DFT-PBEsol gives MgLa2TiO6 (R-3) a unit cell volume (hexagonal axes, Z = 3) of 358.8 Å³.

r²SCAN+D3 gives orthorhombic yttrium orthoferrite a cell volume V of 222.6 Å³ and a number of atoms in the cell of 20.